Simulation summary

[r2SCAN+rVV10] Sc8Zr3S13 [P-1]: density = 3.89 g/cm³, energy above competing phases = 40 meV/atom, cohesive energy = 5.94 eV/atom, states at Fermi level = 0.39 per eV per atom
[N12] Ag2TiInO4 [C2/m], same cell size and shape as Ag2CrInO4: magnetic moment = 0.00 μB per atom
[r2SCAN+U] NiTi2O5(110) slab [Cmcm], top layer 2 O, then O, from the bulk band edges: surface electron affinity = 4.03 eV
[r2SCAN+rVV10] AuGe3Te4 [Amm2]: plasma frequency = 4.85 eV, rms Fermi velocity = 8.40 ×10⁵ m/s, resistivity times mean free path = 18.3 ×10⁻¹⁶ Ω m², lowest plasma frequency = 4.48 eV, highest plasma frequency = 5.46 eV, resistivity times mean free path along best axis = 15.3 ×10⁻¹⁶ Ω m²
[r2SCAN with HSE06 band edges] YSi on Si(001), with segregated In (remark: this method failed its lab check): electron barrier = 0.39 eV, hole barrier = 0.73 eV
[r2SCAN meta-GGA] 4H-carborundum [P63mc], F_C–Mg_Si center: metastable transition level above valence band (+1/0) = 1.55 eV, metastable transition level above valence band (0/-1) = 1.44 eV
[r2SCAN+rVV10 with HSE06 band edges] vanadyl trifluoride (VOF3) [P21/c], v_O defect, Δμ from equilibrium with the host's decomposition products (remark: further charges may be stable): formation energy with Fermi level in mid gap = 0.60 eV
[r2SCAN meta-GGA] Hf2Pd2Zn3 [C2/m]: unscreened plasma energy of free electrons = 4.03 eV, least unscreened plasma energy over polarisations = 3.69 eV, lowest plasmon = 13.82 eV, plasmonic quality −ε1/ε2 at 633 nm = 0.33, sunlight absorbed by an opaque piece = 40 %, daylight through a 10 nm film = 30 %
[r2SCAN+rVV10 with HSE06 band edges] Sr3Te2S [I4/mmm], H_i defect: transition level above valence band (+1/-1) = 1.36 eV, transition level below conduction band (+1/-1) = 1.14 eV
[r2SCAN meta-GGA] Ti3Fe2Be [P4/mmm]: mean Bader charge (Ti) = 1.22 e, mean Bader charge (Fe) = -1.45 e, mean Bader charge (Be) = -0.75 e
[r2SCAN meta-GGA] Sr2AgAu3Ge4 [P-4m2]: interband ε2 (0.5 eV) = 71, interband ε2 (0.75 eV) = 37, interband ε2 (1 eV) = 31, interband ε2 (1.25 eV) = 22, interband ε2 (1.5 eV) = 15, interband ε2 (2 eV) = 9.1
[r2SCAN meta-GGA] CaS3O10 [P21/c]: mean Bader basin volume (Ca) = 11.9 Å³, mean Bader basin volume (S) = 3.9 Å³, mean Bader basin volume (O) = 16.1 Å³
[r2SCAN meta-GGA] La8Cu2Zn [C2/m]: electrons per atom (filled shells, La 5d) = 2.4, band centre from the Fermi level (filled shells, La 5d) = -1.20 eV, electrons per atom (filled shells, La 4f) = 0.1, band centre from the Fermi level (filled shells, La 4f) = -0.90 eV, electrons per atom (filled shells, Cu 3d) = 9.6, band centre from the Fermi level (filled shells, Cu 3d) = -3.23 eV
[r2SCAN+rVV10] amorphous Ti46Nb32Ta22 oxide (remark: a learned potential made the glass; this method failed its lab check; its conductivities tend to be low): Allen-Feldman thermal conductivity at 300 K = 0.864 W/(m K), thermal diffusivity at 300 K = 0.371 mm²/s
[PET-OMat-S (machine-learned potential)] Co6NbSi4 [P-6m2]: shear modulus (Hill average) = 110.0 GPa, Young's modulus (Hill average) = 281.1 GPa, elastic constant C11 = 343.6 GPa, elastic constant C12 = 145.7 GPa, elastic constant C13 = 141.4 GPa, elastic constant C33 = 348.0 GPa
[r2SCAN meta-GGA] Ni3CrTe4 [P-43m]: nearest neighbours (Ni–Te) = 2.50 Å, nearest neighbours (Cr–Te) = 2.58 Å
[r2SCAN+rVV10] MnGaSn2S5 [Cmc21]: band centre from the Fermi level (filled shells, Sn 5s) = -5.70 eV, electrons per atom (filled shells, Sn 5p) = 1.7, electrons per atom (filled shells, S 3p) = 4.6, band centre from the Fermi level (filled shells, S 3p) = -3.43 eV
[HSE06 hybrid DFT] Mn5ON4 [Immm]: calculated band gap = 0.00 eV
[r2SCAN+rVV10] boron(III) chloride (BCl3) [P63/m]: electron effective mass = 2.50 electron masses
[r2SCAN meta-GGA] Ca2Ni4RhAs3 [P-4m2]: mean Bader charge (Ca) = 1.40 e, mean Bader charge (Ni) = -0.10 e, mean Bader charge (Rh) = -0.48 e, mean Bader charge (As) = -0.64 e
[r2SCAN with HSE06 band edges] K2LiGaF6 [Fm-3m], F vacancy, in the growth that favours it most: formation energy with Fermi level at valence band top (charge +1) = -4.53 eV, formation energy with Fermi level at valence band top (charge 0) = 1.66 eV, formation energy with Fermi level at valence band top (charge -1) = 8.29 eV
[r2SCAN meta-GGA] orthorhombic tungstic oxide(010) slab [Pbcn], top layer O, then WO: surface energy = 1.47 J/m²
[PET-OMAD-S (machine-learned potential)] K3Sr3P2Sb [P-62m]: volume = 31.8 Å³ per atom
[PBEsol+DMFT at 600 K with a fixed double counting, paramagnetic] Co4Ni8Zn3Ga [Pm-3m]: paramagnet's gap by DMFT = 0.0 eV, largest instantaneous local moment along one axis by DMFT = 1.89 μB, paramagnet's largest lasting local moment along one axis by DMFT = 1.70 μB
[r2SCAN meta-GGA] Ba6MgCu2 [Immm]: formation energy = 0.01 eV per atom
[HSE06 hybrid DFT] Ca4Bi9CdSbO30 [P3]: calculated band gap = 2.39 eV
[r2SCAN+U] thallium purple bronze TlMo6O17: states at Fermi level with spin-orbit coupling = 0.04 per eV per atom
[r2SCAN+rVV10 with HSE06 band edges] anhydrous calcium tartrate (C4H4CaO6) [C2/c], S_O defect, 8f site, fractional coordinates 0.1, 0.46, 0.8: transition level above valence band (+1/0) = 1.16 eV, transition level below conduction band (+1/0) = 5.15 eV
[r2SCAN meta-GGA] Y3InGe2 [Pnma]: states at the Fermi level per eV per atom of its element (Y 4d) = 0.60, states at the Fermi level per eV per atom of its element (In 5s) = 0.045, states at the Fermi level per eV per atom of its element (In 5p) = 0.16, states at the Fermi level per eV per atom of its element (Ge 4s) = 0.010, states at the Fermi level per eV per atom of its element (Ge 4p) = 0.11
[DFT (PBEsol)] Ag2ZnSiS2Te2 [C2]: electron effective mass = 0.12 electron masses
[r2SCAN with spin–orbit coupling] K2Pb2Ge2O7 [P-3], p-type conduction: Seebeck coefficient at 600 K (doping 1e+18 per cm³) = 750 μV/K, Seebeck coefficient at 600 K (doping 1e+19 per cm³) = 552 μV/K, Seebeck coefficient at 600 K (doping 1e+20 per cm³) = 354 μV/K, Seebeck coefficient at 600 K (doping 1e+21 per cm³) = 159 μV/K
[r2SCAN+rVV10 and r2SCAN] ordered MoSe0.5S1.5 [P3m1]: hole Frohlich coupling = 0.019, hole polaron binding = 0.73 meV, hole polaron mass = 0.82 m_e